First-principles data

* MnHf2Si2 [P4/mbm]: r2SCAN magnitude of the spin contribution to the manganese magnetic moment in the presence of SOC 3.17 μB, total spin magnetic moment with spin-orbit coupling 2.60 μB per formula unit